DFT results

* Cu₂GeS₃ (#44): MS-PBEl cell volume V (Z = 2) 223.0 Å³
* ScPdPtSn (#216): MS-PBEl cell volume V (Z = 4) 280.3 Å³